Simulation summary

Formula  Space group  System  Method  Remark  Result
orthorhombic Th$_{2}$Cd$_{3}$Sn$_{3}$  Pmmm, no. 47  -  DFT (r2SCAN)  -  ⟨q$_{Bader}$⟩(Th) 1.47 e; ⟨q$_{Bader}$⟩(Cd) -0.30 e; ⟨q$_{Bader}$⟩(Sn) -0.68 e
tetragonal NbNi$_{12}$Ga$_{3}$  P4/mmm, no. 123  -  DFT (r2SCAN)  -  worst-axis ρ$_{0λ}$ 47.5 ×10⁻¹⁶ Ω m²; transport spin polarization P$_{t}$ 8 %
monoclinic Th(C$_{2}$O$_{4}$)$_{2}$·2H$_{2}$O  C2/c, no. 15  -  r2SCAN+rVV10  -  Th 6d PDOS per atom integrated over occupied states 1.4; centre of gravity of the occupied Th 6d states with respect to the top of the valence band -4.44 eV; Th 5f PDOS per atom integrated over occupied states 0.5; centre of gravity of the occupied Th 5f states with respect to the top of the valence band -2.77 eV; H 1s PDOS per atom integrated over occupied states 0.4; centre of gravity of the occupied H 1s states with respect to the top of the valence band -6.82 eV
tetragonal Ni$_{6}$In$_{2}$N  P4/mmm, no. 123  N$_{\mathrm{i}}^{0}$ center, 36 atoms/cell  hybrid DFT (HSE06)  -  electronic DOS in a window of about ±0.4 eV centered on the Fermi energy 0.348 states/eV per atom
tetragonal La$_{2}$SeSF$_{2}$  P4mm, no. 99  -  DFT (r2SCAN)  -  S 3p PDOS per atom integrated over occupied states 4.7; centre of gravity of the occupied S 3p states with respect to the top of the valence band -1.35 eV; F 2p PDOS per atom integrated over occupied states 5.5; centre of gravity of the occupied F 2p states with respect to the top of the valence band -5.42 eV
B4 magnesium selenide  -  -  PET-OMat-S (machine-learned potential)  -  directionally averaged lattice thermal conductivity κ$_{L}$ at 300 K 18.55 W m-1 K-1; phonon thermal conductivity perpendicular to the c-axis at 300 K 18.02 W m-1 K-1; κ$_{L}$ along the c axis at 300 K 19.61 W m-1 K-1; average lattice thermal conductivity of the isotopically pure crystal at 300 K 19.96 W m-1 K-1
orthorhombic CuGe$_{2}$P$_{3}$  Imm2, no. 44  -  DFT (r2SCAN)  -  C$_{11}$ 167 GPa; C$_{12}$ 30.1 GPa; C$_{13}$ 66.5 GPa; C$_{22}$ 188 GPa; C$_{23}$ 59.3 GPa; C$_{33}$ 145 GPa
zinc blende indium(III) phosphide  F$\bar{4}$3m, no. 216  Te$_{\mathrm{P}}$ center, defect formation energy minimized over growth conditions  r2SCAN+rVV10 with HSE06 band edges  further charges may be stable  defect formation energy at mid-gap 0.14 eV
orthorhombic MgScGaS$_{4}$  Pnma, no. 62  -  DFT (r2SCAN)  -  average atomic basin volume of magnesium from Bader analysis 6.0 Å³; average atomic basin volume of scandium from Bader analysis 10.0 Å³; average atomic basin volume of gallium from Bader analysis 12.3 Å³; average atomic basin volume of sulfur from Bader analysis 29.4 Å³
hexagonal Hf$_{3}$Nb$_{2}$Ga$_{3}$  P6$_{3}$/mcm, no. 193  -  DFT (r2SCAN)  -  elastic shear modulus 91.4 GPa; Young's modulus (Y) 227 GPa; Poisson's ratio σ 0.24; crystallographic density D$_{x}$ 10.5 g/cm³; bulk modulus B 146 GPa; universal anisotropy index (5G_V/G$_{R}$ + K$_{V}$/K$_{R}$ − 6) 0.07
orthorhombic Pr$_{3}$RuO$_{7}$  Amm2, no. 38  -  DFT (r2SCAN)  -  antiferromagnetic ordering temperature in the absence of 4f moments 22 K; mean-field transition temperature T$_{MF}$ without 4f moments 41 K; Curie-Weiss temperature Θ$_{CW}$ (4f moments not included) -7.7 K; magnon band width 9.8 meV; maximum magnon velocity 2.7 km/s; slowest spin-wave velocity v$_{sw}$ 1.4 km/s
amorphous Cu66Ni19P15  -  -  DFT (r2SCAN)  a learned potential made the glass  dens. 8.186 g/cm³; mean coordination number 11.82; average bond distance 2.522 Å; formation energy per atom (E$_{form}$) -0.063 eV/atom
Mn6Ni16As7  Fm-3m  -  DFT (r2SCAN)  -  theoretical energy gap 0.00 eV
triclinic Ni$_{4}$Pt$_{5}$  P1, no. 1  -  DFT (r2SCAN)  -  elastic shear modulus 81.9 GPa; Young's modulus (Y) 219 GPa; Poisson's ratio σ 0.34; crystallographic density D$_{x}$ 16.5 g/cm³; bulk modulus B 222 GPa; universal anisotropy index (5G_V/G$_{R}$ + K$_{V}$/K$_{R}$ − 6) 0.65
BaSi2-type barium digermanide  -  N$_{\mathrm{Ge}}$ center, 4c site (0.2, 0.25, 0.46)  r2SCAN with HSE06 band edges  -  (-/+) level relative to the valence band maximum 0.76 eV; (-/+) level's depth below the conduction band minimum 0.23 eV
monoclinic Li$_{2}$NiP$_{2}$O$_{7}$  P2$_{1}$, no. 4  -  r2SCAN+U  -  cell volume per atom 11.2 Å³ per atom